crystal, space group, method, harmonic heat capacity per volume at 298 K by r2SCAN [MJ/(m³·K)]
chromium copper boride CrCuB, "Cmcm, No. 63", DFT (r2SCAN), 3.30
tarbuttite (zinc hydroxyphosphate), -, DFT (r2SCAN), 2.48